DFT results

Task: estimate the r2SCAN meta-GGA result for Sn5AgMg6 (Cmmm, no. 65).
Answer: electric field gradient (EFG) Vzz at silver nuclei -1.85 ×10²¹ V/m² and Ag quadrupolar asymmetry parameter ηQ 0.13